Simulation summary

## ellisite (Tl3AsS3)
DFT (r2SCAN) results
total spin moment: 0.00 μB/formula unit

## Ni5 P3 Si1 Sn1 (Cmc2_1)
DFT (r2SCAN) results
magnetic moment: 0.00 μB per formula unit